Crystal & Symmetry & Theory & Result \\
\hline
Mn$_2$Ni$_3$Ge & R-3m & DFT (r2SCAN) & interband ε$_2$ at 3 eV 15; interband ε$_2$ at 5 eV 6.8 \\
HfPdGa$_2$ & P4/mmm & DFT (r2SCAN) & interband ε$_2$ at 0.5 eV 26; interband ε$_2$ at 0.75 eV 41; interband ε$_2$ at 1 eV 32; interband ε$_2$ at 1.25 eV 22; interband ε$_2$ at 1.5 eV 19; interband ε$_2$ at 2 eV 17 \\
Zr3Zn5 & Amm2 & DFT (r2SCAN) & interband ε$_2$ at 0.5 eV 34; interband ε$_2$ at 0.75 eV 39; interband ε$_2$ at 1 eV 45; interband ε$_2$ at 1.25 eV 39; interband ε$_2$ at 1.5 eV 29; interband ε$_2$ at 2 eV 22 \\
Sr$_4$AgAuN$_2$ & Amm2 & DFT (r2SCAN) & interband ε$_2$ at 3 eV 7.9; interband ε$_2$ at 5 eV 4.0 \\